Simulation summary

## Sr3MgGe2O8 (space group C2/c)
r2SCAN results
mean atoms-in-molecules (AIM) charge on Sr: 1.63 e
mean atoms-in-molecules (AIM) charge on Mg: 1.77 e
mean atoms-in-molecules (AIM) charge on Ge: 2.39 e
mean atoms-in-molecules (AIM) charge on O: -1.43 e

## CaBeO2 (space group I-42d, No. 122), ε_biax = +1.5% in the (001) plane, all other strains zero
HSE06+BSE results
exciton binding energy (lowest direct state): 0.761 eV
optical reflectivity at a wavelength of 589 nm: 10.42 %
refractive index n (λ = 589 nm): 1.953

## Cd2Ge7O16 (space group P-4b2, No. 117)
r2SCAN results
electron occupation of the 4d subshell per cadmium atom: 9.9
cadmium 4d band centre (filled states only, valence band top at zero): -5.85 eV
electron occupation of the 4s subshell per germanium atom: 0.6
germanium 4s band centre (filled states only, valence band top at zero): -7.42 eV
electron occupation of the 4p subshell per germanium atom: 1.0
germanium 4p band centre (filled states only, valence band top at zero): -4.23 eV

## Hg3AsS4Br (space group P63mc)
r2SCAN results
root-mean-square displacement of Hg along one axis at 298 K: 0.182 Å
root-mean-square displacement of As along one axis at 298 K: 0.130 Å
root-mean-square displacement of S along one axis at 298 K: 0.140 Å
root-mean-square displacement of Br along one axis at 298 K: 0.155 Å

## V2IBr3 (space group C2/m)
r2SCAN+U+rVV10 results
m_e* along b: 1.4 m_e
electron effective mass in a direction tilted 2 degrees from the c axis: 2.2 m_e
electron effective mass m* along a direction tilted 2° from the reciprocal axis a*: 16 m_e

## Mo6V5Nb (space group Immm, No. 71)
r2SCAN results
electric field gradient V_zz at Nb: 0.82 ×10²¹ V/m²
asymmetry parameter of the electric field gradient at Nb: 0.90
abs(C_Q) for Nb: 6.33 MHz
maximum niobium nuclear quadrupole resonance (NQR) frequency: 0.982 MHz

## Na2NHSO3 (space group Pccn, No. 56)
r2SCAN results
m_e*: 0.78 m_e

## Sn2Li6O7 (space group P-1, No. 2)
r2SCAN+SOC results
band gap E_g including spin-orbit coupling (r2SCAN): 3.59 eV

## Ge3WO6 (space group C2/c, No. 15)
r2SCAN+rVV10 results
bulk modulus: 28 GPa

## KGaCl4 (space group Pnma)
r2SCAN+rVV10 results
conduction-band density-of-states effective mass: 0.59 m_e
conduction band effective density of states N_c at 300 K: 1.1e+19 per cm³
energy separation to the next conduction band: 0.23 eV
m_h: 5.6 m_e
density-of-states mass m_d* for holes: 11 m_e
N_V (300 K): 8.6e+20 per cm³

## a-Ga0.9Lu0.1O1.5 gate dielectric on 4H-SiC
r2SCAN results
remark: a learned potential made the glass
gate dielectric density: 5.536 g cm⁻³
ε_∞ of the gate dielectric: 3.438

## K2Zn(SO4)2 (space group P21/c)
r2SCAN results
energy above the convex hull: 0.0 meV/atom
energy of cohesion: 4.29 eV atom⁻¹
density: 2.94 g cm⁻³

## Al3BN4 (space group P-43m, No. 215), -0.5% biaxial strain parallel to (110)
LDA results
mean atomic volume: 9.0 Å^3/atom

## AlIr2Ta2Sb (space group I-42d, No. 122)
r2SCAN results
minimum tantalum–iridium bond distance d_min: 2.58 Å
minimum iridium–aluminum bond distance d_min: 2.62 Å
minimum iridium–antimony bond distance d_min: 2.67 Å

## Ag2PtPd9 (space group P4/mmm, No. 123)
r2SCAN results
worst-axis ρ_0λ: 8.95 ×10⁻¹⁶ Ω m²
transport spin polarisation: 22 %

## Ca2ZnGa3 (space group Cm)
r2SCAN results
formation enthalpy: -0.55 eV atom⁻¹